DFT results

SrRhTeO₆ (space group P3̄1c, no. 163); DFT (r2SCAN); formation energy relative to the convex hull: 9 meV per atom; cohesive energy of the solid: 4.57 eV per atom; density: 5.42 g/cc; formation energy per atom including spin-orbit coupling: -1.612 eV per atom
C₁₀H₁₇AuCuN₆O (space group P1̄, no. 2); r2SCAN+rVV10; formation energy relative to the convex hull: 291 meV per atom; cohesive energy of the solid: 4.36 eV per atom; density: 2.26 g/cc; formation energy per atom including spin-orbit coupling: -0.017 eV per atom
K2NiFe(CN)6 (space group Fm-3m); DFT (r2SCAN); formation energy relative to the convex hull: 87 meV per atom; cohesive energy of the solid: 5.47 eV per atom; density: 2.21 g/cc
SrMg3(P2O7)2 (space group P21/c); DFT (r2SCAN); formation energy relative to the convex hull: 0.0 meV per atom; cohesive energy of the solid: 5.58 eV per atom; density: 3.34 g/cc
C₄H₇N₅O (space group P1̄, no. 2); r2SCAN+rVV10; formation energy relative to the convex hull: 131 meV per atom; cohesive energy of the solid: 4.60 eV per atom; density: 1.65 g/cc
ordered Mg₀.₈Cd₀.₂Se (space group P3m1, no. 156); r2SCAN+rVV10; formation energy relative to the convex hull: 17 meV per atom; cohesive energy of the solid: 3.52 eV per atom; density: 3.78 g/cc
YAuOTe (space group Cmme, no. 67); DFT (r2SCAN); formation energy relative to the convex hull: 80 meV per atom; cohesive energy of the solid: 5.15 eV per atom; density: 8.51 g/cc; formation energy per atom including spin-orbit coupling: -1.972 eV per atom
Pm₃AgO₆ (space group P1̄, no. 2); DFT (r2SCAN) (remark: 4f levels left out); formation energy relative to the convex hull: 0.0 meV per atom; density: 7.21 g/cc